Calculated properties

1. orthorhombic MnPt₂Zn₈ in Immm: DFT-r2SCAN energy above hull (E_hull) 42 meV per atom, E_coh 2.72 eV/atom, density of states at the Fermi energy 0.27 per eV per atom, bare linear specific-heat coefficient γb 7.0 mJ/(mol K²), density 10.07 g/cc, formation energy per atom including spin-orbit coupling -0.310 eV/atom
2. monoclinic Nb₂WSe₂S₄ in Cm: r2SCAN+rVV10 energy above hull (E_hull) 37 meV per atom, E_coh 5.43 eV/atom, density of states at the Fermi energy 0.60 per eV per atom, bare linear specific-heat coefficient γb 12.69 mJ/(mol K²), density 6.07 g/cc, formation energy per atom including spin-orbit coupling -1.014 eV/atom
3. Ca3Fe2Ni4 in C2/m: DFT-r2SCAN energy above hull (E_hull) 87 meV per atom, E_coh 3.82 eV/atom, density of states at the Fermi energy 0.61 per eV per atom, bare linear specific-heat coefficient γb 13.05 mJ/(mol K²), density 4.77 g/cc
4. hexagonal BaAu₆Sb₄ in P-6: DFT-r2SCAN energy above hull (E_hull) 75 meV per atom, E_coh 3.22 eV/atom, density of states at the Fermi energy 0.36 per eV per atom, bare linear specific-heat coefficient γb 9.3 mJ/(mol K²), density 11.17 g/cc, formation energy per atom including spin-orbit coupling -0.244 eV/atom
5. orthorhombic Ba₆RhPt in Amm2: r2SCAN+rVV10 energy above hull (E_hull) 51 meV per atom, E_coh 3.47 eV/atom, density of states at the Fermi energy 0.76 per eV per atom, bare linear specific-heat coefficient γb 14.24 mJ/(mol K²), density 5.44 g/cc, formation energy per atom including spin-orbit coupling -0.298 eV/atom
6. hexagonal BaPd₃Al₂ in P6/mmm: DFT-r2SCAN energy above hull (E_hull) 19 meV per atom, E_coh 4.39 eV/atom, density of states at the Fermi energy 0.26 per eV per atom, bare linear specific-heat coefficient γb 3.72 mJ/(mol K²), density 7.32 g/cc
7. orthorhombic EuPdIn₄ in Cmcm: DFT-r2SCAN energy above hull (E_hull) 0.0 meV per atom, E_coh 3.23 eV/atom, density of states at the Fermi energy 0.40 per eV per atom, bare linear specific-heat coefficient γb 5.70 mJ/(mol K²), density 8.30 g/cc
8. Fe4Al3 in I4/mmm: DFT-r2SCAN energy above hull (E_hull) 38 meV per atom, E_coh 4.40 eV/atom, density of states at the Fermi energy 0.33 per eV per atom, bare linear specific-heat coefficient γb 5.53 mJ/(mol K²), density 5.67 g/cc